First-principles data

PtCoO2(01-12) with a Ti2AlN(10-10) overlayer; r²SCAN+rVV10; interfacial work of separation: 2.32 J/m2; shortest distance across the interface: 1.96 Å; CPD: -0.976 eV